formula & space group & system & functional & remark & result \\
\hline
CsOH·2H2O & Pca21 & (100) facet, terminated by OH over H and OH, from the bulk band edges & r²SCAN & - & surface electron affinity 1.31 eV \\
B2Ca2Rh5Ti & P4/mbm & - & r²SCAN & - & nearest neighbours (Rh–B) 2.20 Å; nearest neighbours (Ti–Rh) 2.69 Å; nearest neighbours (Ca–B) 2.76 Å \\
AlTi2Zn & P4/mmm & - & r²SCAN & - & nearest neighbours (Ti–Ti) 2.76 Å; nearest neighbours (Zn–Al) 2.76 Å \\
MnRh6Sc & P4/mmm & - & r²SCAN & - & net magnetic moment 0.00 μB/atom \\
CsBe2VF8 & R-3 & - & r2SCAN+U & - & other spins edge below the valence band top 2.37 eV; other spins edge above the conduction band bottom 1.29 eV \\
Al2S6Zn3 & C2 & - & r²SCAN & - & shear modulus 33 GPa; Young's modulus 84 GPa \\
ordered CuGaSe1.5Te0.5 & C2 & - & DFT-LDA & doubtful: it includes the strain energy of another functional's geometry & formation energy -0.40 eV/atom \\
AgIr5S8 & F-43m & - & r²SCAN & - & theoretical band gap with spin-orbit coupling 0.00 eV \\
B2RuY & Pnma & - & r²SCAN & - & bulk modulus 191 GPa \\
amorphous 83ZrO2·17WO3 & - & - & r2SCAN+rVV10 & a learned potential made the glass; this method failed its lab check; its conductivities tend to be low & Allen-Feldman thermal conductivity (600 K) 1.06 W/(m K) \\
Ni2P3V & Pmc21 & - & r²SCAN & - & permittivity at 633 nm (ε1) 5.3; permittivity at 633 nm (ε2) 18 \\
C2/c CaAl4O7(100) on Cmce Bi2TeO6(110) & - & - & r2SCAN+rVV10 & - & work of separation 2.29 J/m²; shortest distance across 1.77 Å; interface dipole -1.53 eV \\